{"formula": "Ba2MnS3", "sg": "Cmcm", "xc": "r2SCAN+rVV10", "nearest-neighbour Mn–S distance [Å]": 2.36, "nearest-neighbour Ba–S distance [Å]": 3.11}